compound  symmetry  theory  mean linear expansion coefficient α at 300 K [ppm/°C]  mean Gruneisen parameter ⟨γ⟩ (300 K)  isobaric heat capacity Cp at T = 300 K [J/(mol K)]  S(298.15 K) [J/(mol K)]  experimental value
CsCl-type TiTc  -  PBEsol  6.797  1.671  47.42  56.10  -
HfBe  Cmmm  PBEsol  7.463  1.226  42.20  52.76  -
rock-salt niobium monocarbide (NbC)  Fm-3m  PBEsol  5.637  1.939  37.54  35.18  linear thermal expansion coefficient = 6.84 10⁻⁶/K (face-centred cubic), heat capacity = 36.8 J/(mol K) (298 K), standard entropy = 8.38 cal/(mol K) (NaCl type, 298 K)
zinc selenide (ZnSe)  -  PBEsol  7.315  0.821  47.54  72.32  linear thermal expansion coefficient = 7 10⁻⁶/K (298 K, approximate value), Grüneisen parameter = 0 (zincblende, low-temperature limit, from thermal expansion), heat capacity = 49 J/(mol K) (300 K), standard entropy = 16.8 cal/(mol K) (298 K)